crystal	symmetry	theory	volume [Å³ per atom]
InAl2P2As	I-4m2	DFT (PBEsol)	22.8